Ga<sub>4</sub>SiGeTe<sub>2</sub> (space group I-4, No. 82) by DFT (LDA) → unit-cell volume (16 atoms) 404.6 Å³
PdAuPb<sub>4</sub> (space group I422, No. 97) by DFT-PBE → unit-cell volume (Z = 2) 307.2 Å³